DFT results

Calculations on 1L-MoSTe/1L-ZrSe$_2$ with HSE06 with r2SCAN's spin-orbit shift (remark: unreliable, as it has next to no gap) yield a computed bandgap of ZrSe$_2$ of 1.08 eV and a computed bandgap of MoSTe of 1.49 eV.